First-principles data

We ran DFT (r2SCAN) on Ti3Co5B2 (P4/mbm, tetragonal) and found that its d(log moment)/d(log volume) is 2.05 and its bulk modulus is 216 GPa.